{"compound": "Cu6Pt2Mn", "space_group": "C2/m", "method": "DFT (r2SCAN)", "elastic constant (C11) [GPa]": 212, "elastic constant (C12) [GPa]": 160, "elastic constant (C13) [GPa]": 148, "elastic constant (C22) [GPa]": 216, "elastic constant (C23) [GPa]": 150, "elastic constant (C33) [GPa]": 234}
{"compound": "Zn4Mg4Ca3", "space_group": "Immm", "method": "DFT (r2SCAN)", "elastic constant (C44) [GPa]": 12.0, "elastic constant (C55) [GPa]": 22.4, "elastic constant (C66) [GPa]": 36.7}
{"compound": "Zn2PtIr", "space_group": "P4/mmm", "method": "DFT (r2SCAN)", "elastic constant (C11) [GPa]": 341, "elastic constant (C12) [GPa]": 127, "elastic constant (C13) [GPa]": 190, "elastic constant (C33) [GPa]": 249, "elastic constant (C44) [GPa]": 116, "elastic constant (C66) [GPa]": 69.5}
{"compound": "C7H10CoN2O11", "space_group": "P-1", "method": "r²SCAN+U+rVV10", "elastic constant (C45) [GPa]": 7.3, "elastic constant (C46) [GPa]": -4.0, "elastic constant (C56) [GPa]": -0.7}